{"compound": "Hf2ZrNi4Bi2Sb2", "space_group": "I-42m", "system": "electrons", "method": "r2SCAN + spin-orbit coupling", "remark": "The undoped crystal's own electrons and holes change the coefficient by 10 μV/K or more up to 10¹⁸ per cm³ at 600 K and up to 10¹⁹ at 900 K, and the second set's often at heavier doping and lower temperature too. Those values hang on the gap, and on giving electrons and holes the same relaxation time. HSE06 gives these bands a gap of 0.61 eV", "thermoelectric power (TEP) at 600 K with doping of 1e+18 per cubic centimetre [μV/K]": -437, "thermoelectric power (TEP) at 600 K with doping of 1e+19 per cubic centimetre [μV/K]": -460, "thermoelectric power (TEP) at 600 K with doping of 1e+20 per cubic centimetre [μV/K]": -273, "thermoelectric power (TEP) at 600 K with doping of 1e+21 per cubic centimetre [μV/K]": -115}
{"compound": "ZnAlON", "space_group": "Pmc2₁", "system": "CB electrons", "method": "HSE06 + spin-orbit coupling", "thermoelectric power (TEP) at 600 K with doping of 1e+18 per cubic centimetre [μV/K]": -424, "thermoelectric power (TEP) at 600 K with doping of 1e+19 per cubic centimetre [μV/K]": -231, "thermoelectric power (TEP) at 600 K with doping of 1e+20 per cubic centimetre [μV/K]": -80}
{"compound": "Ag₂MgGeSe₄", "space_group": "I4̄", "system": "holes", "method": "r2SCAN + spin-orbit coupling", "remark": "The undoped crystal's own electrons and holes change the coefficient by 10 μV/K or more up to 10¹⁸ per cm³ at 900 K, and the second set's often at heavier doping and lower temperature too. Those values hang on the gap, and on giving electrons and holes the same relaxation time. r2SCAN usually makes a gap too narrow. HSE06 gives these bands a gap of 1.54 eV", "thermoelectric power (TEP) at 600 K with doping of 1e+18 per cubic centimetre [μV/K]": 681, "thermoelectric power (TEP) at 600 K with doping of 1e+19 per cubic centimetre [μV/K]": 484, "thermoelectric power (TEP) at 600 K with doping of 1e+20 per cubic centimetre [μV/K]": 297, "thermoelectric power (TEP) at 600 K with doping of 1e+21 per cubic centimetre [μV/K]": 142}
{"compound": "Ta2Rh2InSb", "space_group": "I-42d", "system": "holes", "method": "r2SCAN + spin-orbit coupling", "remark": "The undoped crystal's own electrons and holes change the coefficient by 10 μV/K or more up to 10¹⁹ per cm³ at 900 K, and the second set's often at heavier doping and lower temperature too. Those values hang on the gap, and on giving electrons and holes the same relaxation time. HSE06 gives these bands a gap of 1.21 eV", "thermoelectric power (TEP) at 600 K with doping of 1e+18 per cubic centimetre [μV/K]": 606, "thermoelectric power (TEP) at 600 K with doping of 1e+19 per cubic centimetre [μV/K]": 410, "thermoelectric power (TEP) at 600 K with doping of 1e+20 per cubic centimetre [μV/K]": 226, "thermoelectric power (TEP) at 600 K with doping of 1e+21 per cubic centimetre [μV/K]": 104}
{"compound": "cesium gold sulfide CsAu₃S₂", "space_group": "P3̄m1", "system": "CB electrons", "method": "r2SCAN + spin-orbit coupling", "thermoelectric power (TEP) at 600 K with doping of 1e+18 per cubic centimetre [μV/K]": -574, "thermoelectric power (TEP) at 600 K with doping of 1e+19 per cubic centimetre [μV/K]": -382, "thermoelectric power (TEP) at 600 K with doping of 1e+20 per cubic centimetre [μV/K]": -216, "thermoelectric power (TEP) at 600 K with doping of 1e+21 per cubic centimetre [μV/K]": -98}
{"compound": "Ca4YO(BO3)3", "space_group": "Cm", "system": "electrons", "method": "r2SCAN + spin-orbit coupling", "thermoelectric power (TEP) at 600 K with doping of 1e+18 per cubic centimetre [μV/K]": -556, "thermoelectric power (TEP) at 600 K with doping of 1e+19 per cubic centimetre [μV/K]": -360, "thermoelectric power (TEP) at 600 K with doping of 1e+20 per cubic centimetre [μV/K]": -182, "thermoelectric power (TEP) at 600 K with doping of 1e+21 per cubic centimetre [μV/K]": -58}
{"compound": "Sr₂Al₂GeO₇", "space_group": "P2₁", "system": "CB electrons", "method": "HSE06 + spin-orbit coupling", "thermoelectric power (TEP) at 600 K with doping of 1e+18 per cubic centimetre [μV/K]": -476, "thermoelectric power (TEP) at 600 K with doping of 1e+19 per cubic centimetre [μV/K]": -282, "thermoelectric power (TEP) at 600 K with doping of 1e+20 per cubic centimetre [μV/K]": -113}
{"compound": "Li₄Ca(BO₃)₂", "space_group": "Pnnm", "system": "holes", "method": "r2SCAN + spin-orbit coupling", "remark": "The holes are so heavy that they may hop rather than move in bands, which the calculation assumes", "thermoelectric power (TEP) at 600 K with doping of 1e+18 per cubic centimetre [μV/K]": 894, "thermoelectric power (TEP) at 600 K with doping of 1e+19 per cubic centimetre [μV/K]": 696, "thermoelectric power (TEP) at 600 K with doping of 1e+20 per cubic centimetre [μV/K]": 497, "thermoelectric power (TEP) at 600 K with doping of 1e+21 per cubic centimetre [μV/K]": 299}
{"compound": "Ca₂Sb₂S₅", "space_group": "P2₁/c", "system": "CB electrons", "method": "r2SCAN + spin-orbit coupling", "thermoelectric power (TEP) at 600 K with doping of 1e+18 per cubic centimetre [μV/K]": -604, "thermoelectric power (TEP) at 600 K with doping of 1e+19 per cubic centimetre [μV/K]": -406, "thermoelectric power (TEP) at 600 K with doping of 1e+20 per cubic centimetre [μV/K]": -206, "thermoelectric power (TEP) at 600 K with doping of 1e+21 per cubic centimetre [μV/K]": -31}
{"compound": "La3YS6", "space_group": "R-3", "system": "holes", "method": "r2SCAN + spin-orbit coupling", "thermoelectric power (TEP) at 600 K with doping of 1e+18 per cubic centimetre [μV/K]": 731, "thermoelectric power (TEP) at 600 K with doping of 1e+19 per cubic centimetre [μV/K]": 533, "thermoelectric power (TEP) at 600 K with doping of 1e+20 per cubic centimetre [μV/K]": 337, "thermoelectric power (TEP) at 600 K with doping of 1e+21 per cubic centimetre [μV/K]": 154}
{"compound": "SrGeF₆", "space_group": "Fm3̄m", "system": "holes", "method": "r2SCAN + spin-orbit coupling", "remark": "The holes are so heavy that they may hop rather than move in bands, which the calculation assumes", "thermoelectric power (TEP) at 600 K with doping of 1e+18 per cubic centimetre [μV/K]": 902, "thermoelectric power (TEP) at 600 K with doping of 1e+19 per cubic centimetre [μV/K]": 703, "thermoelectric power (TEP) at 600 K with doping of 1e+20 per cubic centimetre [μV/K]": 505, "thermoelectric power (TEP) at 600 K with doping of 1e+21 per cubic centimetre [μV/K]": 306}
{"compound": "Ag2CdSnSe2S2", "space_group": "Fmm2", "system": "electrons", "method": "r2SCAN + spin-orbit coupling", "remark": "The undoped crystal's own electrons and holes change the coefficient by 10 μV/K or more up to 10¹⁸ per cm³ at 600 K and up to 10¹⁹ at 900 K, and the second set's often at heavier doping and lower temperature too. Those values hang on the gap, and on giving electrons and holes the same relaxation time. r2SCAN usually makes a gap too narrow. HSE06 gives these bands a gap of 0.91 eV", "thermoelectric power (TEP) at 600 K with doping of 1e+18 per cubic centimetre [μV/K]": -238, "thermoelectric power (TEP) at 600 K with doping of 1e+19 per cubic centimetre [μV/K]": -129, "thermoelectric power (TEP) at 600 K with doping of 1e+20 per cubic centimetre [μV/K]": -48}
{"compound": "calcium bismuth zirconium oxide CaBi₂ZrO₆", "space_group": "R3", "system": "CB electrons", "method": "HSE06 + spin-orbit coupling", "thermoelectric power (TEP) at 600 K with doping of 1e+18 per cubic centimetre [μV/K]": -658, "thermoelectric power (TEP) at 600 K with doping of 1e+19 per cubic centimetre [μV/K]": -460, "thermoelectric power (TEP) at 600 K with doping of 1e+20 per cubic centimetre [μV/K]": -265, "thermoelectric power (TEP) at 600 K with doping of 1e+21 per cubic centimetre [μV/K]": -94}
{"compound": "Sc2Rh5AlB2", "space_group": "P4/mbm", "system": "electrons", "method": "r2SCAN + spin-orbit coupling", "remark": "The undoped crystal's own electrons and holes change the coefficient by 10 μV/K or more up to 10²¹ per cm³ at 300 K, up to 10²¹ at 600 K and up to 10²¹ at 900 K, and the second set's often at heavier doping and lower temperature too. Those values, of which some even have their sign reversed, hang on the overlap, and on giving electrons and holes the same relaxation time. r2SCAN can close a real gap. HSE06 gives these bands no gap", "thermoelectric power (TEP) at 600 K with doping of 1e+18 per cubic centimetre [μV/K]": 34, "thermoelectric power (TEP) at 600 K with doping of 1e+19 per cubic centimetre [μV/K]": 34, "thermoelectric power (TEP) at 600 K with doping of 1e+20 per cubic centimetre [μV/K]": 34, "thermoelectric power (TEP) at 600 K with doping of 1e+21 per cubic centimetre [μV/K]": 26}
{"compound": "InSiTe₃", "space_group": "C2/m", "system": "CB electrons", "method": "HSE06 + spin-orbit coupling", "thermoelectric power (TEP) at 600 K with doping of 1e+18 per cubic centimetre [μV/K]": -603, "thermoelectric power (TEP) at 600 K with doping of 1e+19 per cubic centimetre [μV/K]": -406, "thermoelectric power (TEP) at 600 K with doping of 1e+20 per cubic centimetre [μV/K]": -220, "thermoelectric power (TEP) at 600 K with doping of 1e+21 per cubic centimetre [μV/K]": -79}
{"compound": "Ti₃O₃N₂", "space_group": "Cmcm", "system": "CB electrons", "method": "r2SCAN + spin-orbit coupling", "thermoelectric power (TEP) at 600 K with doping of 1e+18 per cubic centimetre [μV/K]": -677, "thermoelectric power (TEP) at 600 K with doping of 1e+19 per cubic centimetre [μV/K]": -479, "thermoelectric power (TEP) at 600 K with doping of 1e+20 per cubic centimetre [μV/K]": -286, "thermoelectric power (TEP) at 600 K with doping of 1e+21 per cubic centimetre [μV/K]": -115}